Calculated properties

## rhombohedral LuY2FeCo8 (space group R3m, rhombohedral)
r²SCAN results
total magnetic moment per atom: 1.10 Bohr magnetons per atom

## ZnCrF6 (space group R-3), +2.4% uniaxial strain along [0001], other dimensions held
HISS results
total magnetic moment per atom: 0.25 Bohr magnetons per atom

## Ta4Nb3Cr (space group P4/mmm)
r²SCAN results
total magnetic moment per atom: 0.00 Bohr magnetons per atom

## orthorhombic Na4Li7Cu3SnTe9 (space group C2221, orthorhombic)
r²SCAN results
total magnetic moment per atom: 0.00 Bohr magnetons per atom

## YPt7Al4 (space group I4/mmm)
r²SCAN results
total magnetic moment per atom: 0.00 Bohr magnetons per atom

## cubic CrMn2Ni (space group Fm-3m, cubic), +1.2% biaxial strain in the (001) plane
PBEsol results
remark: doubtful
total magnetic moment per atom: 1.03 Bohr magnetons per atom

## rhombohedral Rb2Np3RuO12 (space group R-3m, rhombohedral)
r²SCAN results
total magnetic moment per atom: 0.17 Bohr magnetons per atom

## cubic Sr4Ir6O19 (space group I23, cubic)
r²SCAN results
total magnetic moment per atom: 0.00 Bohr magnetons per atom

## trigonal Mn13Si2I24 (space group P-3, trigonal)
r²SCAN+U+rVV10 results
remark: the magnetic order is undecided
total magnetic moment per atom: 1.51 Bohr magnetons per atom

## TlSrMoF6 (space group P-31c)
r²SCAN+U results
total magnetic moment per atom: 0.33 Bohr magnetons per atom

## AcPt3 (space group Pm-3m)
r²SCAN results
total magnetic moment per atom: 0.00 Bohr magnetons per atom

## orthorhombic Mn2FeNi (space group Cmmm, orthorhombic)
r²SCAN results
total magnetic moment per atom: 2.15 Bohr magnetons per atom